DFT-r2SCAN run on TbMgNi2 in Fm-3m finished: ΔH_f = -0.2 eV atom⁻¹
MACE-MPA-0 (machine-learned potential) run on V3MoAl2N2 in P3m1 finished: wavenumber of the lowest-lying optical phonon at the Brillouin zone centre (negative if imaginary) = 84.12 cm⁻¹
PBE+D3(BJ) run on CdBiO2Cl in P21/m, nanosheet, number of layers: 1 finished: cleavage energy E_cl = 0.8 J m-2
DFT-PBE run on LiAgAl2S4 in I-4 finished: mass density = 2.95 g cm⁻³, energy relative to the most stable decomposition products = -2 meV per atom, cohesive energy of the solid = 3.94 eV atom⁻¹